[r2SCAN] tetragonal yttrium rhodium indium germanide (Y2Rh4InGe3) (P-4m2, no. 115) (remark: metallic, and in good metals electrons carry most of the heat): bulk over shear modulus = 4.50, longitudinal sound speed = 4.72 km/s, transverse sound speed = 1.95 km/s, mean sound speed = 2.21 km/s, Debye temperature = 250 K, minimum lattice thermal conductivity = 0.69 W/(m K)
[r2SCAN+rVV10] triclinic CdCON2H4Cl2 (P-1, no. 2): bulk over shear modulus = 2.44, longitudinal sound speed = 3.28 km/s, transverse sound speed = 1.69 km/s, mean sound speed = 1.89 km/s, Debye temperature = 241 K, minimum lattice thermal conductivity = 0.68 W/(m K)
[r2SCAN] hexagonal Sr-Pt-In compound SrPt3In2 (P6/mmm, no. 191) (remark: metallic, and in good metals electrons carry most of the heat): bulk over shear modulus = 2.09, longitudinal sound speed = 4.05 km/s, transverse sound speed = 2.19 km/s, mean sound speed = 2.44 km/s, Debye temperature = 264 K, minimum lattice thermal conductivity = 0.62 W/(m K)
[r2SCAN] triclinic Mg3Mo2O11Se (P-1, no. 2): bulk over shear modulus = 2.06, longitudinal sound speed = 6.42 km/s, transverse sound speed = 3.49 km/s, mean sound speed = 3.89 km/s, Debye temperature = 505 K, minimum lattice thermal conductivity = 1.4 W/(m K)
[r2SCAN] tetragonal ordered Hf0.25Zr0.75Fe (P4/mmm, no. 123) (remark: metallic, and in good metals electrons carry most of the heat): bulk over shear modulus = 2.07, longitudinal sound speed = 4.94 km/s, transverse sound speed = 2.68 km/s, mean sound speed = 2.99 km/s, Debye temperature = 353 K, minimum lattice thermal conductivity = 0.90 W/(m K)
[r2SCAN] VNi9In2 (P4/mmm) (remark: metallic, and in good metals electrons carry most of the heat): bulk over shear modulus = 2.24, longitudinal sound speed = 5.74 km/s, transverse sound speed = 3.03 km/s, mean sound speed = 3.39 km/s, Debye temperature = 441 K, minimum lattice thermal conductivity = 1.3 W/(m K)
[r2SCAN] rhombohedral Ba-Zn-Al compound BaZnAl2 (R-3m, no. 166) (remark: metallic, and in good metals electrons carry most of the heat): bulk over shear modulus = 1.47, longitudinal sound speed = 4.45 km/s, transverse sound speed = 2.65 km/s, mean sound speed = 2.94 km/s, Debye temperature = 294 K, minimum lattice thermal conductivity = 0.62 W/(m K)
[r2SCAN] orthorhombic Sr-Mg-Ir compound Sr2MgIr2 (Immm, no. 71) (remark: metallic, and in good metals electrons carry most of the heat): bulk over shear modulus = 2.64, longitudinal sound speed = 3.58 km/s, transverse sound speed = 1.79 km/s, mean sound speed = 2.01 km/s, Debye temperature = 208 K, minimum lattice thermal conductivity = 0.48 W/(m K)
[r2SCAN] cubic silver copper selenide (Ag3CuSe2) (I4_132, no. 214): bulk over shear modulus = 3.74, longitudinal sound speed = 3.01 km/s, transverse sound speed = 1.34 km/s, mean sound speed = 1.51 km/s, Debye temperature = 164 K, minimum lattice thermal conductivity = 0.42 W/(m K)
[r2SCAN+rVV10] trigonal manganese thiophosphate (P-31m, no. 162): bulk over shear modulus = 1.78, longitudinal sound speed = 4.29 km/s, transverse sound speed = 2.43 km/s, mean sound speed = 2.70 km/s, Debye temperature = 294 K, minimum lattice thermal conductivity = 0.68 W/(m K)
[r2SCAN] orthorhombic Ba-Mg-Ag compound BaMgAg2 (Pmmn, no. 59) (remark: metallic, and in good metals electrons carry most of the heat): bulk over shear modulus = 2.46, longitudinal sound speed = 3.03 km/s, transverse sound speed = 1.55 km/s, mean sound speed = 1.74 km/s, Debye temperature = 169 K, minimum lattice thermal conductivity = 0.36 W/(m K)
[r2SCAN+U] tetragonal VBa2Si2O8 (P4bm, no. 100): bulk over shear modulus = 2.03, longitudinal sound speed = 5.77 km/s, transverse sound speed = 3.14 km/s, mean sound speed = 3.50 km/s, Debye temperature = 427 K, minimum lattice thermal conductivity = 1.1 W/(m K)
[r2SCAN] tetragonal Mn-Co compound Mn2Co (I4/mmm, no. 139) (remark: metallic, and in good metals electrons carry most of the heat): bulk over shear modulus = 1.31, longitudinal sound speed = 5.74 km/s, transverse sound speed = 3.53 km/s, mean sound speed = 3.89 km/s, Debye temperature = 499 K, minimum lattice thermal conductivity = 1.3 W/(m K)
[r2SCAN] rhombohedral La-Fe-Co compound LaFeCo2 (R-3m, no. 166) (remark: metallic, and in good metals electrons carry most of the heat): bulk over shear modulus = 4.07, longitudinal sound speed = 4.01 km/s, transverse sound speed = 1.72 km/s, mean sound speed = 1.95 km/s, Debye temperature = 220 K, minimum lattice thermal conductivity = 0.60 W/(m K)
[r2SCAN] cubic lanthanum yttrium gallium oxide (La3Y2Ga3O12) (Ia-3d, no. 230): bulk over shear modulus = 2.22, longitudinal sound speed = 6.21 km/s, transverse sound speed = 3.29 km/s, mean sound speed = 3.68 km/s, Debye temperature = 453 K, minimum lattice thermal conductivity = 1.2 W/(m K)
[r2SCAN] MgRuGe (P4/nmm) (remark: metallic, and in good metals electrons carry most of the heat): bulk over shear modulus = 1.96, longitudinal sound speed = 5.27 km/s, transverse sound speed = 2.90 km/s, mean sound speed = 3.23 km/s, Debye temperature = 373 K, minimum lattice thermal conductivity = 0.92 W/(m K)
[r2SCAN] tetragonal La-Y-Ga compound LaY2Ga (P4/mmm, no. 123) (remark: metallic, and in good metals electrons carry most of the heat): bulk over shear modulus = 1.51, longitudinal sound speed = 3.90 km/s, transverse sound speed = 2.31 km/s, mean sound speed = 2.56 km/s, Debye temperature = 248 K, minimum lattice thermal conductivity = 0.50 W/(m K)
[r2SCAN+rVV10] orthorhombic Si2Se (Cmcm, no. 63): bulk over shear modulus = 1.48, longitudinal sound speed = 4.83 km/s, transverse sound speed = 2.88 km/s, mean sound speed = 3.19 km/s, Debye temperature = 335 K, minimum lattice thermal conductivity = 0.73 W/(m K)
[r2SCAN] KV5Se8 (Cm): bulk over shear modulus = 1.74, longitudinal sound speed = 4.35 km/s, transverse sound speed = 2.48 km/s, mean sound speed = 2.76 km/s, Debye temperature = 296 K, minimum lattice thermal conductivity = 0.67 W/(m K)
[r2SCAN] cubic manganese iridium boride (Mn2Ir6B) (Fm-3m, no. 225) (remark: metallic, and in good metals electrons carry most of the heat): bulk over shear modulus = 2.14, longitudinal sound speed = 5.04 km/s, transverse sound speed = 2.70 km/s, mean sound speed = 3.02 km/s, Debye temperature = 376 K, minimum lattice thermal conductivity = 1.0 W/(m K)
[r2SCAN+U] monoclinic W4O24P5 (Cc, no. 9): bulk over shear modulus = 1.60, longitudinal sound speed = 4.77 km/s, transverse sound speed = 2.79 km/s, mean sound speed = 3.09 km/s, Debye temperature = 378 K, minimum lattice thermal conductivity = 0.97 W/(m K)
[r2SCAN] soluble anhydrite (calcium sulphate) (P6_422, no. 181): bulk over shear modulus = 1.77, longitudinal sound speed = 6.74 km/s, transverse sound speed = 3.83 km/s, mean sound speed = 4.25 km/s, Debye temperature = 517 K, minimum lattice thermal conductivity = 1.3 W/(m K); vs expt.: CaSO4 (anhydrite, Cmcm): longitudinal speed of sound 6.096 km/s, transverse speed of sound 3.13 km/s
[r2SCAN] tetragonal yttrium palladium gallium germanide (Y2Pd4GaGe3) (P-4m2, no. 115) (remark: metallic, and in good metals electrons carry most of the heat): bulk over shear modulus = 3.56, longitudinal sound speed = 4.63 km/s, transverse sound speed = 2.09 km/s, mean sound speed = 2.36 km/s, Debye temperature = 267 K, minimum lattice thermal conductivity = 0.71 W/(m K)
[r2SCAN] Ti5FeSb3 (P63/mcm) (remark: metallic, and in good metals electrons carry most of the heat): bulk over shear modulus = 2.14, longitudinal sound speed = 5.33 km/s, transverse sound speed = 2.86 km/s, mean sound speed = 3.20 km/s, Debye temperature = 366 K, minimum lattice thermal conductivity = 0.91 W/(m K)
[r2SCAN] orthorhombic copper germanium sulphide (Cmc2_1, no. 36): bulk over shear modulus = 2.20, longitudinal sound speed = 5.41 km/s, transverse sound speed = 2.88 km/s, mean sound speed = 3.22 km/s, Debye temperature = 363 K, minimum lattice thermal conductivity = 0.89 W/(m K); vs expt.: Cu2GeS3 (Cc): Debye temperature 254 K (300 K); Cu2GeS3 (high-temperature cubic, F-43m): longitudinal speed of sound 5.66 km/s (polycrystal, ultrasonic)
[r2SCAN] rhombohedral Sr-Rh-Cu-Zn compound SrRhCuZn (R3m, no. 160) (remark: metallic, and in good metals electrons carry most of the heat): bulk over shear modulus = 2.31, longitudinal sound speed = 3.98 km/s, transverse sound speed = 2.08 km/s, mean sound speed = 2.33 km/s, Debye temperature = 251 K, minimum lattice thermal conductivity = 0.60 W/(m K)
[r2SCAN] orthorhombic yttrium tin germanide (Y5Sn2Ge2) (Cmce, no. 64) (remark: metallic, and in good metals electrons carry most of the heat): bulk over shear modulus = 2.17, longitudinal sound speed = 4.23 km/s, transverse sound speed = 2.26 km/s, mean sound speed = 2.53 km/s, Debye temperature = 252 K, minimum lattice thermal conductivity = 0.55 W/(m K)
[r2SCAN+U] TiVO4 (P21/c): bulk over shear modulus = 2.02, longitudinal sound speed = 9.65 km/s, transverse sound speed = 5.27 km/s, mean sound speed = 5.88 km/s, Debye temperature = 809 K, minimum lattice thermal conductivity = 2.4 W/(m K)
[r2SCAN] hexagonal Sc-Au-Zn compound ScAu2Zn3 (P6/mmm, no. 191) (remark: metallic, and in good metals electrons carry most of the heat): bulk over shear modulus = 2.30, longitudinal sound speed = 4.28 km/s, transverse sound speed = 2.24 km/s, mean sound speed = 2.51 km/s, Debye temperature = 291 K, minimum lattice thermal conductivity = 0.74 W/(m K)
[r2SCAN+rVV10] monoclinic NpCs3O2Cl4 (C2/c, no. 15): bulk over shear modulus = 2.39, longitudinal sound speed = 2.62 km/s, transverse sound speed = 1.36 km/s, mean sound speed = 1.52 km/s, Debye temperature = 143 K, minimum lattice thermal conductivity = 0.30 W/(m K)
[r2SCAN+rVV10] rhombohedral cesium praseodymium sulfide (CsPrS2) (R-3m, no. 166): bulk over shear modulus = 1.73, longitudinal sound speed = 4.14 km/s, transverse sound speed = 2.36 km/s, mean sound speed = 2.63 km/s, Debye temperature = 248 K, minimum lattice thermal conductivity = 0.50 W/(m K)
[r2SCAN] monoclinic sodium iron sulfide (Na3FeS3) (P2_1/c, no. 14): bulk over shear modulus = 2.15, longitudinal sound speed = 4.44 km/s, transverse sound speed = 2.38 km/s, mean sound speed = 2.66 km/s, Debye temperature = 283 K, minimum lattice thermal conductivity = 0.66 W/(m K)